[r2SCAN] Ca9Ge3N2 (P-3m1): average QTAIM atomic volume of Ca = 15.5 Å^3, average QTAIM atomic volume of Ge = 50.0 Å^3, average QTAIM atomic volume of N = 18.2 Å^3
[r²SCAN+U+rVV10] TlMoH2Br8 (P-1): average QTAIM atomic volume of Tl = 25.7 Å^3, average QTAIM atomic volume of Mo = 13.8 Å^3, average QTAIM atomic volume of H = 5.0 Å^3, average QTAIM atomic volume of Br = 35.9 Å^3